According to r2SCAN, SnVSe2 [P-6m2] (remark: metallic, and in good metals electrons carry most of the heat) has a bulk over shear modulus of 2.18, a longitudinal sound speed of 3.76 km/s, a transverse sound speed of 2.01 km/s, a mean sound speed of 2.24 km/s, a Debye temperature of 236 K and a minimum lattice thermal conductivity of 0.54 W/(m K).

According to r2SCAN, YV2Ga4 [I4/mmm] (remark: metallic, and in good metals electrons carry most of the heat) has a bulk over shear modulus of 1.42, a longitudinal sound speed of 5.41 km/s, a transverse sound speed of 3.26 km/s, a mean sound speed of 3.61 km/s, a Debye temperature of 421 K and a minimum lattice thermal conductivity of 1.0 W/(m K).

According to r2SCAN, Zr3CoNiPtAl3 [P-6] (remark: metallic, and in good metals electrons carry most of the heat) has a bulk over shear modulus of 2.09, a longitudinal sound speed of 5.76 km/s, a transverse sound speed of 3.11 km/s, a mean sound speed of 3.47 km/s, a Debye temperature of 407 K and a minimum lattice thermal conductivity of 1.0 W/(m K).

According to r2SCAN, Ca3Zn2Ga3 [Cmcm] (remark: metallic, and in good metals electrons carry most of the heat) has a bulk over shear modulus of 1.56, a longitudinal sound speed of 4.66 km/s, a transverse sound speed of 2.74 km/s, a mean sound speed of 3.04 km/s, a Debye temperature of 323 K and a minimum lattice thermal conductivity of 0.72 W/(m K).

According to r2SCAN, K2MgCr2O8·2H2O [P-1] has a bulk over shear modulus of 2.05, a longitudinal sound speed of 5.11 km/s, a transverse sound speed of 2.78 km/s, a mean sound speed of 3.10 km/s, a Debye temperature of 401 K and a minimum lattice thermal conductivity of 1.1 W/(m K).

At the r2SCAN+U level, Co2FeO4 [Imma] shows a bulk over shear modulus of 2.50, a longitudinal sound speed of 7.16 km/s, a transverse sound speed of 3.66 km/s, a mean sound speed of 4.10 km/s, a Debye temperature of 564 K and a minimum lattice thermal conductivity of 1.7 W/(m K).

According to r2SCAN, Y2CoGa [P21/m] (remark: metallic, and in good metals electrons carry most of the heat) has a bulk over shear modulus of 2.90, a longitudinal sound speed of 4.05 km/s, a transverse sound speed of 1.97 km/s, a mean sound speed of 2.21 km/s, a Debye temperature of 234 K and a minimum lattice thermal conductivity of 0.56 W/(m K).

According to r2SCAN, ScPtAg2 [I4/mmm] (remark: metallic, and in good metals electrons carry most of the heat) has a bulk over shear modulus of 3.03, a longitudinal sound speed of 4.13 km/s, a transverse sound speed of 1.98 km/s, a mean sound speed of 2.22 km/s, a Debye temperature of 257 K and a minimum lattice thermal conductivity of 0.68 W/(m K).